Simulation summary

glassy Hf–O (33.3 at.% Hf and 66.7 at.% O), La atom occupying a Hf site (La_Hf), site average by r²SCAN (remark: the same calculation in HSE06 failed its lab check; a learned potential made the glass) -> (0/-1) charge transition level above the VBM 0.45 eV
K4BeP2 [R-3m], interstitial Be by HSE (remark: further charges may be stable) -> (+2/+1) charge transition level above the VBM 1.27 eV, (+2/+1) charge transition level below the CBM 0.62 eV, (+1/0) charge transition level above the VBM 1.50 eV, (+1/0) charge transition level below the CBM 0.39 eV
FeSi4P4 [P1], Si vacancy, site 1a at 0.85 0.97 0.7 by r2SCAN with HSE06 band edges (remark: further charges may be stable) -> (0/-1) charge transition level above the VBM 1.25 eV, (0/-1) charge transition level below the CBM 0.62 eV, (-1/-2) charge transition level above the VBM 1.47 eV, (-1/-2) charge transition level below the CBM 0.40 eV, (-2/-3) charge transition level above the VBM 1.81 eV, (-2/-3) charge transition level below the CBM 0.06 eV
wurtzite BeO [P63mc], Cu interstitial (Cu_i) by r2SCAN with HSE06 band edges (remark: further charges may be stable) -> (+3/+2) charge transition level above the VBM 0.68 eV, (+3/+2) charge transition level below the CBM 8.89 eV, (0/-1) charge transition level above the VBM 7.34 eV, (0/-1) charge transition level below the CBM 2.23 eV
scheelite ZrGeO4, H interstitial (H_i) by DD-RSH-CAM -> (+1/-1) charge transition level above the VBM 5.29 eV, (+1/-1) charge transition level below the CBM 1.68 eV
15R-ZnS [R3m], Al on Zn's site, site 3a at 0 0 0.27 by r2SCAN with HSE06 band edges (remark: further charges may be stable) -> (+1/0) charge transition level above the VBM 3.38 eV, (+1/0) charge transition level below the CBM 0.04 eV; vs lab value: ZnS (phase not stated): defect level below the conduction band 0.1 eV (for Al, donor, Al on Zn site), defect level below the conduction band 100 meV, or 0.1 eV (for Al, donor)
Mg2ZnN2 [I4/mmm], Mg antisite on the Zn site (Mg_Zn) by HSE (remark: further charges may be stable) -> (+2/0) charge transition level above the VBM 0.43 eV, (+2/0) charge transition level below the CBM 0.90 eV
NbSbO4 [Pna21], Ni atom occupying a Nb lattice site (Ni_Nb) by r2SCAN with HSE06 band edges (remark: further charges may be stable) -> (-1/-3) charge transition level above the VBM 0.88 eV, (-1/-3) charge transition level below the CBM 2.84 eV
GaAl2N3 [Cc], N antisite on the Al site (N_Al), 4a (0.5, 0.08, 0.5) by HSE (remark: further charges may be stable) -> (+2/+1) charge transition level above the VBM 1.28 eV, (+2/+1) charge transition level below the CBM 3.28 eV, (+1/0) charge transition level above the VBM 2.52 eV, (+1/0) charge transition level below the CBM 2.05 eV, (0/-1) charge transition level above the VBM 2.55 eV, (0/-1) charge transition level below the CBM 2.01 eV
La3AgSiS7 [P63], Mg atom occupying a La lattice site (Mg_La) by r2SCAN with HSE06 band edges (remark: further charges may be stable) -> (+1/-1) charge transition level above the VBM 0.62 eV, (+1/-1) charge transition level below the CBM 2.18 eV
Ba2SrO3 [Immm], H interstitial (H_i) by DD-RSH-CAM -> (+1/-1) charge transition level above the VBM 3.87 eV, (+1/-1) charge transition level below the CBM 1.02 eV
M'-YTaO4, Ta self-interstitial (Ta_i) by HSE -> (+2/+1) charge transition level above the VBM 3.64 eV, (+2/+1) charge transition level below the CBM 2.04 eV, (+1/0) charge transition level above the VBM 4.46 eV, (+1/0) charge transition level below the CBM 1.22 eV, (0/-1) charge transition level above the VBM 4.74 eV, (0/-1) charge transition level below the CBM 0.94 eV
Pb5ZrTi4O15 [Cmm2], Nb on Zr's site by HSE (remark: further charges may be stable) -> (+1/0) charge transition level above the VBM 2.99 eV, (+1/0) charge transition level below the CBM 0.22 eV
AsSF [P21/m], Cl atom occupying a S lattice site (Cl_S) by r2SCAN+rVV10 with HSE06 band edges -> (+1/0) charge transition level above the VBM 1.26 eV, (+1/0) charge transition level below the CBM 2.19 eV, (0/-1) charge transition level above the VBM 2.15 eV, (0/-1) charge transition level below the CBM 1.30 eV
Zn2WO4 [C2/c], Cl atom occupying an O lattice site (Cl_O), 8f site at (0.15, 0.29, 0.68) by r2SCAN with HSE06 band edges (remark: further charges may be stable) -> (+1/0) charge transition level above the VBM 0.74 eV, (+1/0) charge transition level below the CBM 1.13 eV, (0/-1) charge transition level above the VBM 0.90 eV, (0/-1) charge transition level below the CBM 0.97 eV
huntite-type YAl3(BO3)4, B antisite on the Al site (B_Al) by HSE -> (0/-1) charge transition level above the VBM 6.36 eV, (0/-1) charge transition level below the CBM 1.01 eV, (-1/-2) charge transition level above the VBM 6.47 eV, (-1/-2) charge transition level below the CBM 0.89 eV
Cu2Ga2SeS3 [C2], Si atom occupying a Ga lattice site (Si_Ga) by DD-RSH-CAM (remark: further charges may be stable) -> (+1/-1) charge transition level above the VBM 2.45 eV, (+1/-1) charge transition level below the CBM 0.06 eV
Cu2Al2TeSe3 [C2], Cu antisite on the Al site (Cu_Al) by HSE -> (-1/-2) charge transition level above the VBM 1.00 eV, (-1/-2) charge transition level below the CBM 1.09 eV
beta-GeS2, missing S atom (v_S), Wyck. 4e, frac. coords [0.33, 0.03, 0.8] by DD-RSH-CAM -> (+2/0) charge transition level above the VBM 1.10 eV, (+2/0) charge transition level below the CBM 3.29 eV, (0/-1) charge transition level above the VBM 3.56 eV, (0/-1) charge transition level below the CBM 0.82 eV, (-1/-2) charge transition level above the VBM 3.65 eV, (-1/-2) charge transition level below the CBM 0.74 eV
kermesite (Sb2OS2), S antisite on the O site (S_O), 2i position, fractional coordinates 0.07, 0.91, 0.07 by HSE (remark: further charges may be stable) -> (+4/+2) charge transition level above the VBM 0.69 eV, (+4/+2) charge transition level below the CBM 1.27 eV, (+2/0) charge transition level above the VBM 0.96 eV, (+2/0) charge transition level below the CBM 0.99 eV
MgBeO2 [Pna21], N on O's site, site 4a at 0.11 0.15 0.43 by r2SCAN with HSE06 band edges -> (+3/+2) charge transition level above the VBM 0.56 eV, (+3/+2) charge transition level below the CBM 5.99 eV, (+2/+1) charge transition level above the VBM 0.88 eV, (+2/+1) charge transition level below the CBM 5.67 eV, (+1/0) charge transition level above the VBM 1.48 eV, (+1/0) charge transition level below the CBM 5.07 eV
InTe [R3m], missing Te atom (v_Te), 3a (0, 0, 0.49) by HSE -> (0/-1) charge transition level above the VBM 0.60 eV, (0/-1) charge transition level below the CBM 0.42 eV, (-1/-2) charge transition level above the VBM 0.75 eV, (-1/-2) charge transition level below the CBM 0.27 eV
CdInPSe [R3m], N atom occupying a Se lattice site (N_Se) by r2SCAN+rVV10 with HSE06 band edges -> (0/-1) charge transition level above the VBM 0.05 eV, (0/-1) charge transition level below the CBM 1.31 eV
LiVO2(TeO3) [P212121], Te antisite on the Li site (Te_Li) by r2SCAN with HSE06 band edges -> (+5/+3) charge transition level above the VBM 1.07 eV, (+5/+3) charge transition level below the CBM 2.95 eV, (+3/+2) charge transition level above the VBM 2.15 eV, (+3/+2) charge transition level below the CBM 1.87 eV, (0/-1) charge transition level above the VBM 4.01 eV, (0/-1) charge transition level below the CBM 0.01 eV